DFT results

tetragonal intermetallic Ta2MnFeRu4 in I4/mmm was studied in GAM, where its formation energy equals -0.3 eV per atom.
Within r2SCAN+rVV10, N2O in Pnma is found to have a formation energy of 0.1 eV per atom.
trigonal TaPtSe4 (tantalum platinum selenide) in P-3m1 was studied in r2SCAN+D3(BJ), where its formation energy equals -0.7 eV per atom.
triclinic Sr2SnC3 (strontium tin carbide) in P-1 was studied in r2SCAN+rVV10, where its formation energy equals -0.3 eV per atom.
orthorhombic BeAg2GeSe4 in Aem2 was studied in DFT (PBEsol), where its formation energy equals -0.2 eV per atom.
Within r2SCAN+rVV10, hexagonal CsTaMo3Se6S2 in P-6m2 is found to have a formation energy of -1.0 eV per atom.
tetragonal Ba5Hf4Te13 (barium hafnium telluride) in I4/mmm was studied in MACE-MPA-0 (machine-learned potential), where its formation energy equals -1.2 eV per atom.
monoclinic Cs2KHS2O8 in C2/m was studied in WC (remark: doubtful: it includes the strain energy of another functional's geometry), where its formation energy equals -1.8 eV per atom.
orthorhombic YNbF6 (yttrium niobium fluoride) in Cmmm was studied in r2SCAN meta-GGA, where its formation energy equals -3.7 eV per atom.
Ta2N in I41/amd was studied in r2SCAN meta-GGA, where its formation energy equals -0.9 eV per atom. Experimentally, Ta2N (phase not stated) has a formation enthalpy of -0.9425 eV/atom (298 K).
Within r2SCAN meta-GGA, Ag2InGaTe4 in I-4 is found to have a formation energy of -0.4 eV per atom.
Within HSE06 hybrid DFT, tetragonal AlTa8IO25 in I-4 is found to have a formation energy of -2.5 eV per atom.